Calculated properties

1. BF2 (space group P21/c), at 1 GPa: HSE06+D3 longest distance from B to its first shell of neighbours 1.328 Å, change in volume -7.842 %